Calculated properties

Compound & Symmetry & System & Theory & Result \\
\hline
SrNi$_3$In$_2$ & P6/mmm & - & r2SCAN & nearest-neighbour bond length d(Ni–In) 2.60 Å; nearest-neighbour bond length d(Sr–In) 3.24 Å \\
Li$_4$AsF & Cmc2$_1$ & - & r2SCAN & formation energy relative to the convex hull 55 meV per atom; atomisation energy per atom 3.23 eV atom⁻¹; density 2.57 g/cm^3 \\
LaRhSn & Pnma & - & r2SCAN & interband ε$_2$ at 0.5 eV 39; interband ε$_2$ at 0.75 eV 41; interband ε$_2$ at 1 eV 38; interband ε$_2$ at 1.25 eV 33; interband ε$_2$ at 1.5 eV 23; interband ε$_2$ at 2 eV 14 \\
W$_2$Re$_2$S$_5$Te$_3$ & P3m1 & (0001) biaxial strain, ε = -2% & r2SCAN+D3(BJ) & strain component in the direction normal to (0001) 1.122 % \\